DFT results

* LaMnSi2 (Cmcm): r²SCAN+SOC magnetocrystalline anisotropy K 0.49 MJ/m³, MCA energy 0.24 meV per magnetic atom
* Hf3ZrMn2 (No. 123): r²SCAN+SOC magnetocrystalline anisotropy K 3.33 MJ/m³
* Ni2Zn (No. 12): r²SCAN+SOC magnetocrystalline anisotropy K 0.43 MJ/m³, MCA energy 0.060 meV per magnetic atom, anisotropy field 5.0 T, magnetic hardness parameter 3.38, theoretical maximum energy product 9 kJ/m³, net spin magnetization 0.22 T
* FeRh2Cu (No. 123): r²SCAN+SOC magnetocrystalline anisotropy K -1.64 MJ/m³, MCA energy -0.53 meV per magnetic atom
* Sc3Co8Al (No. 160): r²SCAN+SOC magnetocrystalline anisotropy K 0.23 MJ/m³, MCA energy 0.029 meV per magnetic atom, anisotropy field 0.77 T, magnetic hardness parameter 0.71, theoretical maximum energy product 118 kJ/m³, net spin magnetization 0.77 T
* Tl2Mn2CrS6 (No. 12): r²SCAN+SOC magnetocrystalline anisotropy K 0.13 MJ/m³, MCA energy 0.063 meV per magnetic atom, anisotropy field 0.66 T, magnetic hardness parameter 0.82, theoretical maximum energy product 47 kJ/m³, net spin magnetization 0.49 T
* Ti3Fe2Zn3 (P-62m): r²SCAN+SOC magnetocrystalline anisotropy K -0.78 MJ/m³, MCA energy -0.28 meV per magnetic atom, net spin magnetization 0.05 T
* Na7Fe3O8 (No. 2): r²SCAN+SOC magnetocrystalline anisotropy K 0.051 MJ/m³, MCA energy 0.026 meV per magnetic atom
* Ba3BiFe2O8 (No. 164): r²SCAN+SOC magnetocrystalline anisotropy K -0.12 MJ/m³, MCA energy -0.086 meV per magnetic atom
* MnCr3Te8 (R-3m): r²SCAN+SOC magnetocrystalline anisotropy K -1.57 MJ/m³, MCA energy -0.78 meV per magnetic atom, net spin magnetization 0.39 T
* ScTa3Fe8 (No. 160): r²SCAN+SOC magnetocrystalline anisotropy K -2.30 MJ/m³, MCA energy -0.29 meV per magnetic atom, net spin magnetization 1.09 T
* Ca3MnO4 (No. 47): r²SCAN+SOC magnetocrystalline anisotropy K 0.043 MJ/m³, MCA energy 0.028 meV per magnetic atom
* Mn3O2F4 (No. 2): r²SCAN+SOC magnetocrystalline anisotropy K 0.27 MJ/m³, MCA energy 0.059 meV per magnetic atom, anisotropy field 0.47 T, magnetic hardness parameter 0.40, theoretical maximum energy product 366 kJ/m³, net spin magnetization 1.45 T
* Nb6FeP2 (No. 189): r²SCAN+SOC magnetocrystalline anisotropy K 0.12 MJ/m³, MCA energy 0.11 meV per magnetic atom